First-principles data

According to r2SCAN, PtGeTe (Pmn21) has a Pt 5d projected DOS at the Fermi level (states/eV per Pt atom) of 0.078, a Ge 4s projected DOS at the Fermi level (states/eV per Ge atom) of 0.029, a Ge 4p projected DOS at the Fermi level (states/eV per Ge atom) of 0.062, a Te 5s projected DOS at the Fermi level (states/eV per Te atom) of 0.015 and a Te 5p projected DOS at the Fermi level (states/eV per Te atom) of 0.14.
According to r2SCAN, La3Zn2 intermetallic (No. 123) has a La 5d projected DOS at the Fermi level (states/eV per La atom) of 1.20, a La 4f projected DOS at the Fermi level (states/eV per La atom) of 0.12 and a Zn 3d projected DOS at the Fermi level (states/eV per Zn atom) of 0.019.
According to r2SCAN, Hf4CoCu intermetallic (No. 123) has a Hf 5d projected DOS at the Fermi level (states/eV per Hf atom) of 0.62, a Co 3d projected DOS at the Fermi level (states/eV per Co atom) of 0.43 and a Cu 3d projected DOS at the Fermi level (states/eV per Cu atom) of 0.072.
At the r2SCAN level, RhPtZnAl intermetallic (No. 99) shows a Rh 4d projected DOS at the Fermi level (states/eV per Rh atom) of 0.37, a Pt 5d projected DOS at the Fermi level (states/eV per Pt atom) of 0.25, a Zn 3d projected DOS at the Fermi level (states/eV per Zn atom) of 0.008 and an Al 3p projected DOS at the Fermi level (states/eV per Al atom) of 0.20.
At the r2SCAN+rVV10 level, Na4Ag3Br8 (C2/m) shows an Ag 4d projected DOS at the Fermi level (states/eV per Ag atom) of 0.74 and a Br 4p projected DOS at the Fermi level (states/eV per Br atom) of 0.52.
At the r2SCAN level, LaZn2Ge (P4/mmm) shows a La 5d projected DOS at the Fermi level (states/eV per La atom) of 0.64, a La 4f projected DOS at the Fermi level (states/eV per La atom) of 0.096, a Zn 3d projected DOS at the Fermi level (states/eV per Zn atom) of 0.006, a Ge 4s projected DOS at the Fermi level (states/eV per Ge atom) of 0.021 and a Ge 4p projected DOS at the Fermi level (states/eV per Ge atom) of 0.31.
At the r2SCAN level, the zirconium nickel phosphide ZrNi3P2 (No. 12) shows a Zr 4d projected DOS at the Fermi level (states/eV per Zr atom) of 0.73, a Ni 3d projected DOS at the Fermi level (states/eV per Ni atom) of 0.53 and a P 3p projected DOS at the Fermi level (states/eV per P atom) of 0.20.
According to r2SCAN, Hf6N2O (No. 162) has a Hf 5d projected DOS at the Fermi level (states/eV per Hf atom) of 0.80, an O 2p projected DOS at the Fermi level (states/eV per O atom) of 0.065 and a N 2p projected DOS at the Fermi level (states/eV per N atom) of 0.18.